Task: estimate the DFT (r2SCAN) result for tetragonal Zr4ON in I41md.
Answer: formation energy relative to the convex hull 20 meV atom⁻¹, cohesive energy (E_coh) 6.73 eV atom⁻¹, electronic density of states at the Fermi level N(EF) 0.40 per eV per atom, bare Sommerfeld coefficient 5.70 mJ/(mol K²) and crystal density 6.81 g/cm³

Task: estimate the DFT (r2SCAN) result for tetragonal CaPd8Al4 in I4/mmm.
Answer: formation energy relative to the convex hull 61 meV atom⁻¹, cohesive energy (E_coh) 4.57 eV atom⁻¹, electronic density of states at the Fermi level N(EF) 0.30 per eV per atom, bare Sommerfeld coefficient 9.1 mJ/(mol K²) and crystal density 8.15 g/cm³

Q: What does DFT (r2SCAN) give for rhombohedral Ca2IrZn3 in R-3m?
A: The formation energy relative to the convex hull is 27 meV atom⁻¹, the cohesive energy (E_coh) is 3.03 eV atom⁻¹, the electronic density of states at the Fermi level N(EF) is 0.58 per eV per atom, the bare Sommerfeld coefficient is 8.28 mJ/(mol K²), the crystal density is 7.05 g/cm³ and the formation energy E_f calculated with spin–orbit coupling (SOC) is -0.406 eV atom⁻¹.

Task: estimate the DFT (r2SCAN) result for monoclinic SrAu11Sn in C2/m.
Answer: formation energy relative to the convex hull 35 meV atom⁻¹, cohesive energy (E_coh) 3.49 eV atom⁻¹, electronic density of states at the Fermi level N(EF) 0.27 per eV per atom, bare Sommerfeld coefficient 8.2 mJ/(mol K²), crystal density 15.27 g/cm³ and formation energy E_f calculated with spin–orbit coupling (SOC) -0.205 eV atom⁻¹

Q: What does r²SCAN with the coupling to phonons give for rock-salt zirconium(III) nitride in Fm-3m?
A: The electronic specific heat coefficient γ calculated with r2SCAN is 2.82 mJ/(mol K²).
In experiments on it, the Sommerfeld coefficient is 2.66 mJ/(mol K²) (B1, low-temperature specific heat).

Q: What does PBEsol+DMFT give for cubic vanadium metal (001) (V) in Pm-3n (11.2-Å-thick slab)?
A: The coefficient of the T-linear term in the electronic heat capacity is 5.543 mJ/(mol K²).

Task: estimate the DFT (r2SCAN) result for tetragonal Ir2TiAl in I4/mmm.
Answer: constant-volume heat capacity at 50 K 23.6 J/(mol K), constant-volume heat capacity at 100 K 54.8 J/(mol K), constant-volume heat capacity at 200 K 82.4 J/(mol K), constant-volume heat capacity at 298 K 91.2 J/(mol K), constant-volume heat capacity at 600 K 97.6 J/(mol K) and constant-volume heat capacity at 1000 K 98.8 J/(mol K)

Task: estimate the r²SCAN+rVV10 result for Cd5Te4Se in P3m1.
Answer: vib. entropy (50 K) 108 J/(mol K), vib. entropy (100 K) 224 J/(mol K), vib. entropy (200 K) 378 J/(mol K), vib. entropy (298 K) 473 J/(mol K), vib. entropy (600 K) 645 J/(mol K) and vib. entropy (1000 K) 772 J/(mol K)

Q: What does DFT (r2SCAN) give for cubic discandium carbide (Sc2C) in Fd-3m?
A: The minimum optical phonon frequency ω_min at the Γ point (imaginary modes negative) is 182.0 1/cm, the isotropically averaged linear thermal expansion coefficient (TEC) at 300 K is 7.093 ppm/K, the Grüneisen parameter at 300 K is 0.962, the Cp(300 K) is 63.57 J/(mol K) and the entropy (298.15 K) is 62.22 J/(mol K).

Task: estimate the DFT (r2SCAN) result for orthorhombic SrZnSi2 in Cmcm.
Answer: formation energy relative to the convex hull 69 meV atom⁻¹, cohesive energy (E_coh) 3.49 eV atom⁻¹, electronic density of states at the Fermi level N(EF) 0.26 per eV per atom, bare Sommerfeld coefficient 2.44 mJ/(mol K²) and crystal density 4.22 g/cm³

Q: What does DFT (r2SCAN) give for chalcopyrite CGSe (CuGaSe2)?
A: The minimum optical phonon frequency ω_min at the Γ point (imaginary modes negative) is 63.17 1/cm, the isotropically averaged linear thermal expansion coefficient (TEC) at 300 K is 8.975 ppm/K, the Grüneisen parameter at 300 K is 1.050, the Cp(300 K) is 95.28 J/(mol K) and the entropy (298.15 K) is 144.40 J/(mol K).
When it is measured, the linear thermal expansion coefficient is 5.2 10⁻⁶/K (chalcopyrite, along c, 300 to 670 K).

Task: estimate the DFT (r2SCAN) result for Ti2Fe2RuIrAl2 in P-4m2.
Answer: formation energy relative to the convex hull 37 meV atom⁻¹, cohesive energy (E_coh) 5.58 eV atom⁻¹, electronic density of states at the Fermi level N(EF) 0.35 per eV per atom, bare Sommerfeld coefficient 6.64 mJ/(mol K²), crystal density 8.71 g/cm³ and formation energy E_f calculated with spin–orbit coupling (SOC) -0.660 eV atom⁻¹

Q: What does r²SCAN, harmonic, at constant volume give for monoclinic BiSb7O19 in Pc?
A: The constant-volume heat capacity at 298 K (r2SCAN, harmonic approximation) is 494 J/(mol K).

Q: What does DFT (r2SCAN) give for cubic Er3Cu3Sb4 in I-43d?
A: The constant-volume heat capacity at 50 K is 104 J/(mol K), the constant-volume heat capacity at 100 K is 189 J/(mol K), the constant-volume heat capacity at 200 K is 231 J/(mol K), the constant-volume heat capacity at 298 K is 241 J/(mol K), the constant-volume heat capacity at 600 K is 247 J/(mol K) and the constant-volume heat capacity at 1000 K is 249 J/(mol K).

Task: estimate the r²SCAN+rVV10 result for cubic Ag3VSe4 in P-43m.
Answer: vib. entropy (50 K) 69.6 J/(mol K), vib. entropy (100 K) 144.0 J/(mol K), vib. entropy (200 K) 255.2 J/(mol K), vib. entropy (298 K) 328.8 J/(mol K), vib. entropy (600 K) 464.0 J/(mol K) and vib. entropy (1000 K) 564.8 J/(mol K)

Task: estimate the DFT (r2SCAN) result for In-substituted Ni5Ga3 (1 of 9 Ga sites).
Answer: relative volume change upon formation from the pure elements -16.3 %, enthalpy of formation from the elements -0.318 eV/atom and signed distance to the convex hull of competing phases (negative if stable) 0.023 eV/atom

Task: estimate the DFT (r2SCAN) result for rhombohedral Cu2Cr3SbS8 in R-3m.
Answer: formation energy relative to the convex hull 0.0 meV atom⁻¹, cohesive energy (E_coh) 3.94 eV atom⁻¹, electronic density of states at the Fermi level N(EF) 0.03 per eV per atom, bare Sommerfeld coefficient 0.8 mJ/(mol K²), crystal density 4.36 g/cm³ and formation energy E_f calculated with spin–orbit coupling (SOC) -0.765 eV atom⁻¹

Q: What does PBEsol+DMFT give for orthorhombic IrCo5Ag2 in Amm2 (uniaxially strained by -1% along [001])?
A: The coefficient of the T-linear term in the electronic heat capacity is 239.20 mJ/(mol K²).

Q: What does PBEsol+DMFT give for tetragonal Ti3Au2Pb in P4/mmm?
A: The coefficient of the T-linear term in the electronic heat capacity is 28.068 mJ/(mol K²).

Task: estimate the PBEsol+DMFT result for the (100) surface of RhPt2Zn in I4/mmm (5.8 Å film).
Answer: coefficient of the T-linear term in the electronic heat capacity 13.232 mJ/(mol K²)

Task: estimate the DFT (r2SCAN) result for rhombohedral Sr3LaPd8 in R3m.
Answer: formation energy relative to the convex hull 13 meV atom⁻¹, cohesive energy (E_coh) 4.21 eV atom⁻¹, electronic density of states at the Fermi level N(EF) 0.65 per eV per atom, bare Sommerfeld coefficient 18.5 mJ/(mol K²) and crystal density 8.60 g/cm³

Task: estimate the DFT (r2SCAN) result for hexagonal Ca3PdSn5 in P-62m.
Answer: formation energy relative to the convex hull 25 meV atom⁻¹, cohesive energy (E_coh) 3.59 eV atom⁻¹, electronic density of states at the Fermi level N(EF) 0.37 per eV per atom, bare Sommerfeld coefficient 7.83 mJ/(mol K²), crystal density 5.80 g/cm³ and formation energy E_f calculated with spin–orbit coupling (SOC) -0.628 eV atom⁻¹

Task: estimate the a learned potential, harmonic, on a structure that the potential relaxed and DFT didn't result for monoclinic Pd8Au2Al in C2/m.
Answer: upper edge divided by lower edge of the lowest-frequency gap in the phonon spectrum computed with a machine-learning force field (1 without a gap) 1, zero-point vibrational energy (ZPVE) from a machine-learning interatomic potential 27.4 meV atom⁻¹ and MLIP vibrational entropy S_vib at 298 K 396 J/(mol K)

Q: What does PBEsol+DMFT give for orthorhombic Sc2NiBi in Amm2?
A: The coefficient of the T-linear term in the electronic heat capacity is 5.388 mJ/(mol K²).